Computed values

At the DFT (PBEsol) level, defect chalcopyrite ZnAl2Se4 shows a unit-cell volume of 330.0 Å³, a number of formula units Z of 2 and a volume per atom of 23.57 Å³.
At the DFT (PBEsol) level, alpha-Zr (space group P63/mmc) shows a unit cell volume (2 atoms) of 44.97 Å³.